First-principles data

At the r2SCAN with spin–orbit coupling level, Ni14IrZn (#38) shows a μ₀H_K of 1.2 T, a magnetic hardness parameter κ of 0.95, a theoretical maximum energy product of 92 kJ/m³ and a spin magnetization μ₀M of 0.68 T.